In<sub>4</sub>Co<sub>2</sub>Y<sub>5</sub> (#55) by DFT (r2SCAN) → nearest neighbours (Y–Co) 2.79 Å, nearest neighbours (Co–In) 2.82 Å, nearest neighbours (Y–In) 3.15 Å
PrMn2O5 (Pbam) by hybrid DFT (HSE06) → electronic permittivity 5.27, refractive index 2.30, birefringence 0.305, reflectance below the gap 0.154, electronic polarisability 13.3 Å³ per formula unit
AlGa<sub>4</sub>Zn<sub>3</sub>La<sub>2</sub> (#115) by DFT (r2SCAN) → elastic constant (C11) 134 GPa, elastic constant (C12) 36.5 GPa, elastic constant (C13) 63.9 GPa, elastic constant (C33) 123 GPa, elastic constant (C44) 55.3 GPa, elastic constant (C66) 53.0 GPa
PdNiLa<sub>2</sub>As<sub>2</sub> (#187) by DFT (r2SCAN) → interband ε2 (0.5 eV) 1.9, interband ε2 (0.75 eV) 2.3, interband ε2 (1 eV) 8.3, interband ε2 (1.25 eV) 26, interband ε2 (1.5 eV) 19, interband ε2 (2 eV) 18
PuAg<sub>2</sub>Cs<sub>3</sub>Cl<sub>9</sub> (#164) by r2SCAN+rVV10 → calculated band gap 0.1 eV
NiSc<sub>2</sub>GeSi (#12) by DFT (r2SCAN) → states at the Fermi level per eV per atom of its element (Sc 3d) 0.62, states at the Fermi level per eV per atom of its element (Ni 3d) 0.43, states at the Fermi level per eV per atom of its element (Ge 4s) 0.008, states at the Fermi level per eV per atom of its element (Ge 4p) 0.13, states at the Fermi level per eV per atom of its element (Si 3p) 0.24
V<sub>2</sub>Pt<sub>3</sub>S<sub>8</sub> (#55) by DFT (r2SCAN) → energy above hull 50 meV/atom, cohesive energy 4.56 eV/atom, density 6.26 g/cm³, formation energy with spin-orbit coupling -0.713 eV/atom
Cu<sub>4</sub>Pd<sub>4</sub>La<sub>3</sub> (#71), +1.5% uniaxial deformation along [100] by DFT (r2SCAN) → volume 20 Å³ per atom
cesium bismuth bromide (#164), Mg atom occupying a Bi lattice site, at the chemical potential limit most favorable to the defect by r2SCAN+rVV10 with HSE06 band edges (remark: further charges may be stable) → formation energy with Fermi level in mid gap 0.65 eV
LiAg2SbCl6 (R3) by CAM-B3LYP → calculated smallest direct gap 6.908 eV
C14H18F2N6O6 (P-1) by hybrid DFT (HSE06) → calculated least direct gap 4.61 eV, calculated band gap with spin-orbit coupling 4.57 eV
Zn<sub>6</sub>Au<sub>5</sub>Pd (#65) by DFT (r2SCAN) → wavelength (dip in reflectance) 410 nm, reflectance (dip in reflectance) 53 %
cubic V<sub>3</sub>Sb(100) grown on orthorhombic KO(110) by r2SCAN+rVV10 → shortest distance across 1.73 Å, interface dipole 3.27 eV
Hf4NbWSe6Te6 (P1) by rVV10 → volume 27 Å³ per atom
Sn<sub>3</sub>NaK<sub>3</sub>Se<sub>8</sub> (#125) by r2SCAN+rVV10 → nearest neighbours (Sn–Se) 2.50 Å, nearest neighbours (Na–Se) 2.89 Å, nearest neighbours (K–Se) 3.33 Å
ZrNb3C3 (R3m), neutral Nb vacancy (site 3 of 3), 28-atom cell by DFT (PBEsol) → density of states within about 0.4 eV of the Fermi level 0.516 states/eV per atom
Li<sub>6</sub>NBrCl<sub>2</sub> (#12) by DFT (r2SCAN) → mean electron mass 0.45 electron masses
InNi<sub>3</sub>Sc<sub>3</sub> (#63) by DFT (r2SCAN) → width of hyperbolic range 0.00 eV, mean interband ε2 from 800 to 2500 nm 41
NpMnNaBr<sub>6</sub> (#163) by r2SCAN+U → energy above hull 35 meV/atom, density 4.55 g/cm³
GdCBr (C2/m) by DFT (r2SCAN) → mean spins with what they induce (Gd) 7.04 μB
pyroxene-type GaBiO<sub>3</sub> by G₀W₀@r2SCAN → calculated band gap by G0W0 3.48 eV
TlSmS2 (R-3m), electrons by r2SCAN+SOC → Seebeck coefficient at 300 K (doping 1e+18 per cm³) -660 μV/K, Seebeck coefficient at 300 K (doping 1e+19 per cm³) -462 μV/K, Seebeck coefficient at 300 K (doping 1e+20 per cm³) -267 μV/K, Seebeck coefficient at 300 K (doping 1e+21 per cm³) -94 μV/K
CuAsS<sub>2</sub> (#62), T/K = 300 by r2SCAN+rVV10 → frequency below which heat is carried in 100 nm grains (50%) 51 cm-1, frequency below which heat is carried in 100 nm grains (90%) 111 cm-1
Rh<sub>12</sub>Zr<sub>2</sub>Si<sub>7</sub> (#147) by DFT (r2SCAN) → field gradient Vzz (Zr) -0.94 ×10²¹ V/m², field gradient's asymmetry (Zr) 0.00, quadrupole coupling size (Zr) 3.98 MHz, highest NQR line (Zr) 1.19 MHz
C<sub>5</sub>H<sub>7</sub>Br<sub>2</sub>N<sub>5</sub> (#62) by TASK → calculated band gap 3.2 eV
HgTl<sub>3</sub>Rb<sub>3</sub>F<sub>8</sub> (#166) by DFT (r2SCAN) → electrons per atom (filled shells, Hg 5d) 9.9, band centre from the valence band top (filled shells, Hg 5d) -4.19 eV, electrons per atom (filled shells, F 2p) 5.7, band centre from the valence band top (filled shells, F 2p) -2.13 eV
Sc2Mg2Hf (I4/mmm) by DFT (r2SCAN) → absorption of a small sphere in water (400 to 700 nm) 18 μm²/μm³, absorption of a small sphere in water (700 to 1350 nm) 4.4 μm²/μm³
GaSn<sub>2</sub>CuO<sub>4</sub> (#12), (100)-oriented surface, film 16.9 angstroms in thickness by DFT (PBEsol) → surface ionization energy 4.5 eV
lithium permanganate (#63) by hybrid DFT (HSE06) → calculated least direct gap 2.70 eV
TaTiSi (#70) by r2SCAN+rVV10 → work of adhesion to Cu(111) by r2SCAN+rVV10 4.02 J/m², wetting ratio with Cu(111) by r2SCAN+rVV10 1.078
AuZn<sub>4</sub>Cd<sub>11</sub>Te<sub>16</sub> (#121) by r2SCAN+rVV10 → energy of formation -0.5 eV per atom
PtSi3As2 (P1) by DFT (r2SCAN) (remark: signs depend on the cell's orientation) → second-harmonic coefficient (d16) -117 pm/V, second-harmonic coefficient (d12) -76.0 pm/V, second-harmonic coefficient (d14) 66.6 pm/V, second-harmonic coefficient (d22) -46.1 pm/V, second-harmonic coefficient (d11) 34.5 pm/V, second-harmonic coefficient (d23) -31.5 pm/V